Computed values

When NaLa2CsTe4 in P2/m, monoclinic (lattice fixed to that of NaLa2TlTe4) is calculated with MACE-MPA-0 (machine-learned potential), the lowest q = 0 optical phonon frequency ν_opt (minus sign if imaginary) is 32.73 1/cm.
We ran DD-RSH-CAM on the oxygen self-interstitial (O_i) in Bi(HSeO3)(SeO3) in Cc, monoclinic (remark: further charges may be stable) and found that its (0/2-) transition level above the valence band is 3.64 eV and its (0/2-) transition level below the conduction band is 2.54 eV.
We ran DFT-r2SCAN on metavariscite-type InPO4·2H2O (for T = 300 K) and found that its 50% thermal conductivity accumulation frequency is 56 1/cm and its 90% thermal conductivity accumulation frequency is 109 1/cm.
When ZrTaC2 in R-3m, rhombohedral is calculated with PBEsol + SOC, the temperature coefficient of resistivity at room temperature is 0.46 % per K, the ρ(77 K) is 1.5 uOhm cm, the ρ_wire (8 nm, 300 K, best of three axes) is 29 uOhm cm, the current-weighted electron mean free path at room temperature is 7.0 nm, the Drude momentum relaxation time at room temperature is 8.6 fs and the κel at room temperature from the Wiedemann–Franz relation is 47 W/m-K.
We ran DFT-r2SCAN on Cd4OF6 in P42/nmc, tetragonal and found that its frequency of the highest polar LO mode is 513 1/cm.
When RbLiNbF6 in P-31c, trigonal is calculated with r2SCAN shifted to the HSE06 gap, the computed excess of the optical onset over the energy gap is 4.80 eV, the direct absorption onset at α = 10 μm⁻¹ is 8.34 eV, the direct contribution to the absorption coefficient at 589 nm is 0.00 per μm and the theoretical maximum power conversion efficiency of a 0.5 μm thick solar cell from direct absorption is 0.5 %.
We ran isotropic Eliashberg theory in r2SCAN on Sc6SiSe5 in C2/m, monoclinic and found that its superconducting transition temperature from isotropic Eliashberg theory is 0.0 K.
We ran DFT-HSE06 on Ag2Si2O5 in Pbcn and found that its computed energy band gap is 2.86 eV.
We ran r2SCAN+rVV10 on a Ca(100) (Fm-3m)/LaMg2(100) (Fd-3m) stack and found that its W_sep is 1.22 J m⁻², its shortest distance across the interface is 3.10 Å and its Φ(Ca) − Φ(LaMg2) is -0.473 eV.
When Sr6YSc(BO3)6 in R-3, rhombohedral is calculated with DFT-r2SCAN, the E(VB) − E(VB−1) is 0.00 eV.
When free carriers (electrons) in Sr4PtTi3O12 in P4/m, tetragonal is calculated with HSE06 + SOC, the peak thermoelectric power factor per relaxation time at 600 K for a thermopower magnitude of 100 μV/K or more is 19 ×10¹⁰ W/(m K² s).
When a-Ge30S28Se25Sb17 is calculated with r2SCAN with HSE06's shift (remark: a learned potential made the glass; this method failed a lab check: Tauc gap, between like materials), the computed Tauc band gap is 1.176 eV.
When Ba4YbRu3O12 in Cm, monoclinic is calculated with DFT-r2SCAN, the cohesive energy Ec is 5.51 eV per atom, the ρ_calc is 7.02 g/cm^3 and the energy of formation including the spin-orbit interaction is -2.359 eV per atom.
When CuSn(PO4)2 in P21/m, monoclinic is calculated with r2SCAN+U, the phosphorus 3p occupation number per atom is 1.1, the occupied P 3p band center relative to the valence band maximum is -5.20 eV, the oxygen 2p occupation number per atom is 5.0 and the occupied O 2p band center relative to the valence band maximum is -3.00 eV.
When substitutional magnesium on the dysprosium site (MgDy) in DyPS4 in I41/acd, tetragonal (site at 0 0.25 0.38, multiplicity 8, Wyckoff letter a) is calculated with r2SCAN with HSE06 band edges, the number of unpaired electrons outside 4f shells in charge state +1 is 0.00, the number of unpaired electrons outside 4f shells in charge state 0 is 1 and the number of unpaired electrons outside 4f shells in charge state -1 is 0.00.
When K3F2Br in Immm, orthorhombic is calculated with DFT-r2SCAN, the unit-cell edge length a is 4.310 Å, the cell length b is 5.237 Å, the cell length c is 13.40 Å, the ρ_calc is 2.582 g/cm^3, the mean nearest-neighbour distance is 2.702 Å and the shortest Br–X distance (X in the first shell) is 3.391 Å.